MnNiP in Pnma by r²SCAN => elastic modulus c44 79.6 GPa, elastic modulus c55 79.6 GPa, elastic modulus c66 66.1 GPa
hexagonal Co3Pd in P-6m2 by r²SCAN => elastic modulus c11 326 GPa, elastic modulus c12 152 GPa, elastic modulus c13 136 GPa, elastic modulus c33 360 GPa, elastic modulus c44 76.4 GPa
orthorhombic C2H8B2F6LiNO in Cmcm by r2SCAN+rVV10 => elastic modulus c11 32.6 GPa, elastic modulus c12 17.3 GPa, elastic modulus c13 10.0 GPa, elastic modulus c22 27.8 GPa, elastic modulus c23 7.8 GPa, elastic modulus c33 37.6 GPa
monoclinic Ba3SeS2 in C2/c by r2SCAN+rVV10 => elastic modulus c11 76.5 GPa, elastic modulus c12 24.2 GPa, elastic modulus c13 32.6 GPa, elastic modulus c22 76.3 GPa, elastic modulus c23 32.6 GPa, elastic modulus c33 68.0 GPa
NiAs-type CuSn by r²SCAN => elastic modulus c11 135 GPa, elastic modulus c12 82.8 GPa, elastic modulus c13 51.3 GPa, elastic modulus c33 166 GPa, elastic modulus c44 57.4 GPa
hexagonal Rb2HgCdSb2 in P-6m2 by r2SCAN+rVV10 => elastic modulus c11 73.6 GPa, elastic modulus c12 29.3 GPa, elastic modulus c13 9.5 GPa, elastic modulus c33 25.2 GPa, elastic modulus c44 12.3 GPa
tetragonal Ba4In2Se2S5 in P4/mbm by r2SCAN+rVV10 => elastic modulus c11 60.6 GPa, elastic modulus c12 27.5 GPa, elastic modulus c13 22.6 GPa, elastic modulus c33 83.0 GPa, elastic modulus c44 14.8 GPa, elastic modulus c66 25.2 GPa
Ca2ZnSn in Fm-3m by r²SCAN => elastic modulus c11 71.8 GPa, elastic modulus c12 21.9 GPa, elastic modulus c44 35.2 GPa
FePd4 in I4/m by r²SCAN => elastic modulus c16 -25.6 GPa
Ag5In2F12 in C2/m by r²SCAN => elastic modulus c46 5.5 GPa
monoclinic Sc6AsS3 in P21/m by r²SCAN => elastic modulus c46 7.0 GPa
tetragonal TiVCo2 in P4/mmm by r²SCAN => elastic modulus c11 304 GPa, elastic modulus c12 123 GPa, elastic modulus c13 129 GPa, elastic modulus c33 297 GPa, elastic modulus c44 95.4 GPa, elastic modulus c66 95.2 GPa
tetragonal Ca5Ga2Sb in I4/mcm by r²SCAN => elastic modulus c11 69.0 GPa, elastic modulus c12 20.9 GPa, elastic modulus c13 24.2 GPa, elastic modulus c33 45.4 GPa, elastic modulus c44 28.1 GPa, elastic modulus c66 33.1 GPa
VW3B4 in Pmm2 by r²SCAN => elastic modulus c11 600 GPa, elastic modulus c12 208 GPa, elastic modulus c13 228 GPa, elastic modulus c22 566 GPa, elastic modulus c23 231 GPa, elastic modulus c33 589 GPa
monoclinic BiAlSe2 in C2/c by r2SCAN+rVV10 => elastic modulus c46 -7.2 GPa
orthorhombic MoMnNi2P4 in Pmm2 by r²SCAN => elastic modulus c44 122 GPa, elastic modulus c55 84.0 GPa, elastic modulus c66 121 GPa
tetragonal HgZn(SCN)4 in I-4 by r²SCAN => elastic modulus c11 28.2 GPa, elastic modulus c12 6.1 GPa, elastic modulus c13 6.7 GPa, elastic modulus c33 6.2 GPa, elastic modulus c44 4.7 GPa, elastic modulus c66 2.7 GPa
rhombohedral RbLi6SbO6 in R-3m by r²SCAN => elastic modulus c11 177 GPa, elastic modulus c12 66.7 GPa, elastic modulus c13 43.3 GPa, elastic modulus c33 218 GPa, elastic modulus c44 64.9 GPa, elastic modulus c14 14.9 GPa
monoclinic ZrTiTe3 in P21/m by r2SCAN+rVV10 => elastic modulus c11 80.2 GPa, elastic modulus c12 24.1 GPa, elastic modulus c13 37.6 GPa, elastic modulus c22 90.9 GPa, elastic modulus c23 32.5 GPa, elastic modulus c33 86.6 GPa
Ba3CrTa2O9 in C2/m by r2SCAN+U => elastic modulus c11 223 GPa, elastic modulus c12 89.8 GPa, elastic modulus c13 81.3 GPa, elastic modulus c22 291 GPa, elastic modulus c23 92.5 GPa, elastic modulus c33 269 GPa
CrO3 in Ama2 by r2SCAN+rVV10 => elastic modulus c11 110 GPa, elastic modulus c12 12.0 GPa, elastic modulus c13 9.6 GPa, elastic modulus c22 24.2 GPa, elastic modulus c23 14.0 GPa, elastic modulus c33 30.4 GPa
orthorhombic Sc3Mg2Hf2 in Cmmm by r²SCAN => elastic modulus c11 136 GPa, elastic modulus c12 30.9 GPa, elastic modulus c13 26.6 GPa, elastic modulus c22 138 GPa, elastic modulus c23 7.2 GPa, elastic modulus c33 144 GPa
monoclinic InSbSe in Cm by r2SCAN+rVV10 and r2SCAN => elastic modulus c11 26.4 GPa, elastic modulus c12 10.3 GPa, elastic modulus c13 12.6 GPa, elastic modulus c22 66.7 GPa, elastic modulus c23 15.0 GPa, elastic modulus c33 37.1 GPa
TbRu2P2 in I4/mmm by r²SCAN => elastic modulus c11 348 GPa, elastic modulus c12 135 GPa, elastic modulus c13 96.4 GPa, elastic modulus c33 242 GPa, elastic modulus c44 96.4 GPa, elastic modulus c66 159 GPa
triclinic La2ZnMoO6 in P-1 by r2SCAN+U => elastic modulus c45 -0.8 GPa, elastic modulus c46 10.4 GPa, elastic modulus c56 -5.1 GPa
NaSCN·2H2O in P-1 by r2SCAN+rVV10 => elastic modulus c45 0.9 GPa, elastic modulus c46 0.9 GPa, elastic modulus c56 0.7 GPa
rhombohedral Ti4Co3Pd in R-3m by r²SCAN => elastic modulus c11 248 GPa, elastic modulus c12 121 GPa, elastic modulus c13 103 GPa, elastic modulus c33 261 GPa, elastic modulus c44 59.7 GPa, elastic modulus c14 -18.1 GPa
Ta3Te4 in C2/m by r²SCAN => elastic modulus c46 8.6 GPa
monoclinic FeTi(PO4)2 in P21/m by r2SCAN+U => elastic modulus c11 123 GPa, elastic modulus c12 2.0 GPa, elastic modulus c13 54.0 GPa, elastic modulus c22 128 GPa, elastic modulus c23 1.4 GPa, elastic modulus c33 146 GPa
orthorhombic Ca2RuZn2 in Immm by r²SCAN => elastic modulus c11 86.2 GPa, elastic modulus c12 65.8 GPa, elastic modulus c13 13.5 GPa, elastic modulus c22 60.9 GPa, elastic modulus c23 29.4 GPa, elastic modulus c33 89.2 GPa
monoclinic Co6OF11 in Cm by r2SCAN+U => elastic modulus c44 22.7 GPa, elastic modulus c55 58.6 GPa, elastic modulus c66 21.9 GPa, elastic modulus c15 -4.7 GPa, elastic modulus c25 30.6 GPa, elastic modulus c35 -3.9 GPa
triclinic Zr3MoMn8 in P1 by r²SCAN => elastic modulus c44 76.3 GPa, elastic modulus c55 74.8 GPa, elastic modulus c66 78.2 GPa, elastic modulus c14 -4.9 GPa, elastic modulus c15 -1.7 GPa, elastic modulus c16 2.1 GPa